Computed values

Within r2SCAN+U, NaSmCoWO6 [P2_1] (evaluated at temperature T = 600 K) is found to have a frequency below which heat is carried in 100 nm grains (50%) of 57 cm-1 and a frequency below which heat is carried in 100 nm grains (90%) of 227 cm-1.

Within r2SCAN, LuNbO4 [P2/c] (evaluated at temperature T = 600 K) is found to have a frequency below which heat is carried in 100 nm grains (50%) of 85 cm-1 and a frequency below which heat is carried in 100 nm grains (90%) of 461 cm-1.

BaSnO2 [P2_1/c] (evaluated at temperature T = 300 K) was studied in r2SCAN, where its frequency below which heat is carried in 100 nm grains (50%) equals 45 cm-1 and its frequency below which heat is carried in 100 nm grains (90%) equals 459 cm-1.

NbBr4 [C2/m] (evaluated at temperature T = 600 K) was studied in r2SCAN+rVV10, where its frequency below which heat is carried in 100 nm grains (50%) equals 39 cm-1 and its frequency below which heat is carried in 100 nm grains (90%) equals 145 cm-1.

Within r2SCAN, Li2CdSiO4 [Pmn2_1] (evaluated at temperature T = 600 K) is found to have a frequency below which heat is carried in 100 nm grains (50%) of 64 cm-1 and a frequency below which heat is carried in 100 nm grains (90%) of 235 cm-1.

Within r2SCAN, monoclinic La2Ti2O7 (evaluated at temperature T = 300 K) is found to have a frequency below which heat is carried in 100 nm grains (50%) of 70 cm-1 and a frequency below which heat is carried in 100 nm grains (90%) of 302 cm-1.

Within r2SCAN, rock-salt GaN (evaluated at temperature T = 300 K) is found to have a frequency below which heat is carried in 100 nm grains (50%) of 177 cm-1 and a frequency below which heat is carried in 100 nm grains (90%) of 387 cm-1.

BaTiTeO6 [P-31c] (evaluated at temperature T = 300 K) was studied in r2SCAN, where its frequency below which heat is carried in 100 nm grains (50%) equals 69 cm-1 and its frequency below which heat is carried in 100 nm grains (90%) equals 235 cm-1.

Within r2SCAN+rVV10, GeSb4S7 [P2_1/m] (evaluated at temperature T = 300 K) is found to have a frequency below which heat is carried in 100 nm grains (50%) of 41 cm-1 and a frequency below which heat is carried in 100 nm grains (90%) of 111 cm-1.

Rb2NaP [P63/mmc] (at 300 K) was studied in r2SCAN+rVV10, where its frequency below which heat is carried in 100 nm grains (50%) equals 45 cm-1 and its frequency below which heat is carried in 100 nm grains (90%) equals 146 cm-1.

Sr2Cu3O4Br2 [I4/mmm] (evaluated at temperature T = 300 K) was studied in r2SCAN, where its frequency below which heat is carried in 100 nm grains (50%) equals 85 cm-1 and its frequency below which heat is carried in 100 nm grains (90%) equals 287 cm-1.

KCu2VS4 [Ama2] (evaluated at temperature T = 300 K) was studied in r2SCAN, where its frequency below which heat is carried in 100 nm grains (50%) equals 42 cm-1 and its frequency below which heat is carried in 100 nm grains (90%) equals 143 cm-1.

Within r2SCAN, Al4SnS7 [Pmn2_1] (evaluated at temperature T = 600 K) is found to have a frequency below which heat is carried in 100 nm grains (50%) of 45 cm-1 and a frequency below which heat is carried in 100 nm grains (90%) of 185 cm-1.

Within r2SCAN+rVV10, BaAgP [P6_3/mmc] (evaluated at temperature T = 300 K) is found to have a frequency below which heat is carried in 100 nm grains (50%) of 72 cm-1 and a frequency below which heat is carried in 100 nm grains (90%) of 121 cm-1.

Within r2SCAN, Zn3As2O6 [P2_1/c] (evaluated at temperature T = 600 K) is found to have a frequency below which heat is carried in 100 nm grains (50%) of 38 cm-1 and a frequency below which heat is carried in 100 nm grains (90%) of 134 cm-1.

Within r2SCAN, Ca3SeS2 [P-3m1] (evaluated at temperature T = 600 K) is found to have a frequency below which heat is carried in 100 nm grains (50%) of 106 cm-1 and a frequency below which heat is carried in 100 nm grains (90%) of 193 cm-1.